DFT results

Within EAM (force field), TiAg intermetallic (Pmma) (+1.2% biaxial strain in the (010) plane) is found to have a lowest optical phonon frequency at Γ (imaginary shown as negative) of 60.49 1/cm.